Calculated properties

## Ge3AsP2 [C2/m, No. 12]
r²SCAN+rVV10 results
bulk over shear modulus: 1.29
longitudinal sound speed: 3.95 km/s
transverse sound speed: 2.44 km/s
mean sound speed: 2.69 km/s
Debye temperature: 285 K
minimum lattice thermal conductivity: 0.62 W/(m K)

## RhF3 [R-3c, No. 167]
r²SCAN results
bulk over shear modulus: 1.71
longitudinal sound speed: 4.62 km/s
transverse sound speed: 2.65 km/s
mean sound speed: 2.94 km/s
Debye temperature: 385 K
minimum lattice thermal conductivity: 1.1 W/(m K)

## YSc7 [Immm, No. 71]
r²SCAN results
remark: metallic, and in good metals electrons carry most of the heat
bulk over shear modulus: 1.63
longitudinal sound speed: 5.42 km/s
transverse sound speed: 3.15 km/s
mean sound speed: 3.50 km/s
Debye temperature: 351 K
minimum lattice thermal conductivity: 0.74 W/(m K)

## HfMnP [Pnma, No. 62]
r²SCAN results
remark: metallic, and in good metals electrons carry most of the heat
bulk over shear modulus: 1.49
longitudinal sound speed: 5.73 km/s
transverse sound speed: 3.41 km/s
mean sound speed: 3.78 km/s
Debye temperature: 463 K
minimum lattice thermal conductivity: 1.2 W/(m K)

## La2IrZn [Amm2, No. 38]
r²SCAN results
remark: metallic, and in good metals electrons carry most of the heat
bulk over shear modulus: 5.21
longitudinal sound speed: 2.78 km/s
transverse sound speed: 1.09 km/s
mean sound speed: 1.23 km/s
Debye temperature: 124 K
minimum lattice thermal conductivity: 0.32 W/(m K)

## tetragonal AgO
r²SCAN results
bulk over shear modulus: 3.63
longitudinal sound speed: 3.84 km/s
transverse sound speed: 1.72 km/s
mean sound speed: 1.95 km/s
Debye temperature: 244 K
minimum lattice thermal conductivity: 0.72 W/(m K)

## Ba2MnZrTe5 [Cmc21]
r²SCAN+rVV10 results
bulk over shear modulus: 1.95
longitudinal sound speed: 3.12 km/s
transverse sound speed: 1.73 km/s
mean sound speed: 1.92 km/s
Debye temperature: 176 K
minimum lattice thermal conductivity: 0.35 W/(m K)

## NaSi2N3 [Cmc21, No. 36]
r²SCAN results
bulk over shear modulus: 1.60
longitudinal sound speed: 10.7 km/s
transverse sound speed: 6.27 km/s
mean sound speed: 6.96 km/s
Debye temperature: 945 K
minimum lattice thermal conductivity: 2.7 W/(m K)

## Zr6RuIr [I4/mmm, No. 139]
r²SCAN results
remark: metallic, and in good metals electrons carry most of the heat
bulk over shear modulus: 2.37
longitudinal sound speed: 4.75 km/s
transverse sound speed: 2.47 km/s
mean sound speed: 2.76 km/s
Debye temperature: 302 K
minimum lattice thermal conductivity: 0.73 W/(m K)

## La2IrPt [P-3m1]
r²SCAN results
remark: metallic, and in good metals electrons carry most of the heat
bulk over shear modulus: 3.38
longitudinal sound speed: 3.50 km/s
transverse sound speed: 1.61 km/s
mean sound speed: 1.81 km/s
Debye temperature: 183 K
minimum lattice thermal conductivity: 0.43 W/(m K)

## LaIr3Pd2 [P6/mmm, No. 191]
r²SCAN results
remark: metallic, and in good metals electrons carry most of the heat
bulk over shear modulus: 2.54
longitudinal sound speed: 4.67 km/s
transverse sound speed: 2.37 km/s
mean sound speed: 2.66 km/s
Debye temperature: 303 K
minimum lattice thermal conductivity: 0.77 W/(m K)

## KTbS2 [R-3m]
r²SCAN+rVV10 results
bulk over shear modulus: 1.54
longitudinal sound speed: 4.68 km/s
transverse sound speed: 2.76 km/s
mean sound speed: 3.06 km/s
Debye temperature: 309 K
minimum lattice thermal conductivity: 0.65 W/(m K)

## Hf2Pd2Au [Cmcm, No. 63]
r²SCAN results
remark: metallic, and in good metals electrons carry most of the heat
bulk over shear modulus: 2.86
longitudinal sound speed: 4.10 km/s
transverse sound speed: 2.00 km/s
mean sound speed: 2.25 km/s
Debye temperature: 256 K
minimum lattice thermal conductivity: 0.66 W/(m K)

## MgZn3Se4 [I-42m]
r²SCAN results
bulk over shear modulus: 2.37
longitudinal sound speed: 4.49 km/s
transverse sound speed: 2.33 km/s
mean sound speed: 2.61 km/s
Debye temperature: 271 K
minimum lattice thermal conductivity: 0.62 W/(m K)

## IrCu5Al6 [Immm]
r²SCAN results
remark: metallic, and in good metals electrons carry most of the heat
bulk over shear modulus: 2.49
longitudinal sound speed: 5.74 km/s
transverse sound speed: 2.93 km/s
mean sound speed: 3.29 km/s
Debye temperature: 416 K
minimum lattice thermal conductivity: 1.2 W/(m K)

## CdTe
r²SCAN+rVV10 results
bulk over shear modulus: 3.12
longitudinal sound speed: 3.24 km/s
transverse sound speed: 1.54 km/s
mean sound speed: 1.73 km/s
Debye temperature: 158 K
minimum lattice thermal conductivity: 0.33 W/(m K)
expt.: longitudinal speed of sound = 3.35 km/s (zincblende), transverse speed of sound = 1.7 km/s (zincblende, 300 K), Debye temperature = 162.7 K (single crystal, from elastic constants)